First-principles data

crystal  symmetry  system  theory  result
tetragonal Bi₂Ba₅OTe  P4/mmm  holes  HSE06 + SOC  (S²σ/τ)_max at T = 300 K 3.4 ×10¹⁰ W/(m K² s); (S²σ/τ)_max at T = 600 K 6.6 ×10¹⁰ W/(m K² s); (S²σ/τ)_max at T = 900 K 9.4 ×10¹⁰ W/(m K² s)
orthorhombic PbCl₂  -  electrons  HSE06 + SOC  (S²σ/τ)_max at T = 300 K 13 ×10¹⁰ W/(m K² s); (S²σ/τ)_max at T = 600 K 26 ×10¹⁰ W/(m K² s); (S²σ/τ)_max at T = 900 K 34 ×10¹⁰ W/(m K² s)
orthorhombic Ti₃SrBa₂O₉  Cmm2  holes  HSE06 + SOC  (S²σ/τ)_max at T = 300 K 13 ×10¹⁰ W/(m K² s); (S²σ/τ)_max at T = 600 K 31 ×10¹⁰ W/(m K² s); (S²σ/τ)_max at T = 900 K 53 ×10¹⁰ W/(m K² s)
tetragonal Bi₂HoO₄Br  P4/mmm  holes  DFT-HSE06  peak τ-scaled power factor σS²/τ at 300 K under the constraint abs(S) ≥ 100 μV K⁻¹ 10 ×10¹⁰ W/(m K² s)